Simulation summary

formula  symmetry  system  theory  remark  result
Sr2AuAs  Amm2  -  r2SCAN+rVV10  -  plasma energy 0.38 eV; Fermi-surface rms average of vF 1.81 ×10⁵ m/s; ρ0λ product 686 ×10⁻¹⁶ Ω m²; lowest Drude plasma frequency 0.20 eV; max. plasma freq. 0.59 eV; product of resistivity and electron mean free path along the most favourable axis 319 ×10⁻¹⁶ Ω m²
F-43m AlSb(110) on P-4m2 CdZnTe2(100) [zincblende (110)], fit 2  -  -  r2SCAN+rVV10  not checked against measurements  valence-band offset (AlSb minus CdZnTe2) 0.27 eV; conduction-band offset (AlSb minus CdZnTe2) 0.41 eV
trigonal Al2Au2AgSr  P-3m1, No. 164  -  r²SCAN  -  450 nm reflectance 50 %; 550 nm reflectance 62 %; 633 nm reflectance 68 %; 650 nm reflectance 69 %
monoclinic GaSrF5  C2/c, No. 15  holes  HSE06+SOC  The holes are so heavy that they may hop rather than move in bands, which the calculation assumes  max. power factor/τ (T = 300 K) 8.3 ×10¹⁰ W/(m K² s); max. power factor/τ (T = 600 K) 9.1 ×10¹⁰ W/(m K² s); max. power factor/τ (T = 900 K) 8.9 ×10¹⁰ W/(m K² s)
monoclinic RuTl2F6  C2/m, No. 12  -  r²SCAN  -  magnetization M 0.0 μ_B/atom
rhombohedral MoVTi2C4  R3m, No. 160  hafnium-on-titanium substitution (site 1 of 2), 1 in 8  HISS  doubtful: the cells may differ in a second way, such as a distortion that only some of them made, so their differences needn't come from the stated change  density of states within about 0.4 eV of the Fermi energy 0.202 states/eV per atom
monoclinic CdPb2S2Se  Cm, No. 8  -  r²SCAN  -  lowest zone-center optical phonon frequency (negative if imaginary) 35.55 cm^-1; mean electronic dielectric constant ε∞ 10.38; zero-frequency electronic refractive index (directional average) 3.221
rhombohedral ZnHfPN  R-3m, No. 166  -  r2SCAN+SOC  -  spin-orbit-induced spin splitting in the valence band 0.00 meV; linear-in-k valence-band spin-splitting parameter 0.00 eV Å; conduction band spin-splitting energy 0.00 meV; linear spin-splitting coefficient of the conduction band 0.00 eV Å